Computed values

BaLaPd2P2 (space group P-3m1) by r²SCAN -> volume 22.8 Å³ per atom